Crystal & Space group & Theory & Result \\
\hline
RbHg(HF$_{2}$)F$_{4}$ & P$\bar{1}$ & HSE06 & calculated least direct gap 2.72 eV; calculated band gap with spin-orbit coupling 2.77 eV; calculated least direct gap with spin-orbit coupling 2.78 eV \\
KTlPb$_{2}$Cl$_{6}$ & R3 & r2SCAN+rVV10 & calculated least direct gap 3.76 eV; calculated band gap with spin-orbit coupling 2.57 eV \\
K$_{2}$Tl$_{2}$OsO$_{6}$ & C2/m & HSE06 & calculated least direct gap 1.02 eV; calculated band gap with spin-orbit coupling 0.83 eV; calculated least direct gap with spin-orbit coupling 0.90 eV \\
Cs3Bi2P3S12 & P21/c & HSE06 & calculated least direct gap 2.98 eV; calculated band gap with spin-orbit coupling 2.34 eV; calculated least direct gap with spin-orbit coupling 2.44 eV \\
Cd2Sn2SbP3 & C2 & r2SCAN+rVV10 & calculated least direct gap 0.46 eV; calculated band gap with spin-orbit coupling 0.41 eV \\
K$_{2}$NaInSb$_{2}$ & Cmce & HSE06 & calculated least direct gap 1.27 eV; calculated band gap with spin-orbit coupling 1.09 eV; calculated least direct gap with spin-orbit coupling 1.09 eV \\
Mg$_{2}$Ti$_{7}$O$_{15}$ & P2$_{1}$/m & HSE06 & calculated least direct gap 0.19 eV \\
Re$_{2}$NS$_{2}$Cl$_{11}$ & C2/c & r2SCAN+rVV10 & calculated least direct gap 1.15 eV; calculated band gap with spin-orbit coupling 1.08 eV \\
Na3NbO4 & C2/c & HSE06 & calculated least direct gap 5.71 eV \\
KTcF$_{6}$ & P312 & HSE06 & calculated least direct gap 2.09 eV \\
KGaI4 & P21/c & HSE06 & calculated least direct gap 3.64 eV; calculated band gap with spin-orbit coupling 3.32 eV; calculated least direct gap with spin-orbit coupling 3.42 eV \\
TlTaF$_{8}$ & C2/c & HSE06 & calculated least direct gap 4.31 eV; calculated band gap with spin-orbit coupling 4.27 eV \\